| Formula | Symmetry | Functional | Remark | Result |
|---|---|---|---|---|
| Cd2SSe | P-4m2 | CHGNet 0.3.0 (machine-learned potential) | - | unit cell volume (4 atoms) 111.9 Å³ |
| MnIrAl | I$\bar{4}$m2 | PBE | - | unit cell volume 100.9 Å³; number of formula units Z 2 |
| Pd5SnSi | P4/mmm | r²SCAN | - | unit cell volume 109.8 Å³; number of formula units Z 1 |
| TaNb7 | P4/mmm | GFN1-xTB (tight binding) | - | unit cell volume 150.2 Å³; number of formula units Z 1 |
| Sr6SnGeO2 | Imm2 | LDA | - | unit cell volume 495.4 Å³; number of formula units Z 2 |
| Sr$_4$Ni$_3$P | Pmm2 | r2SCAN+rVV10 | - | unit cell volume 202.3 Å³; number of formula units Z 1; volume per atom 25.29 Å³ |
| CoCu$_{12}$ | Im$\bar{3}$ | PBEsol | - | unit cell volume 301.9 Å³; number of formula units Z 2 |
| NiPtBr$_6$ | R$\bar{3}$ | HSE06 | not the ground state | unit cell volume (hexagonal axes, Z = 3) 604.4 Å³ |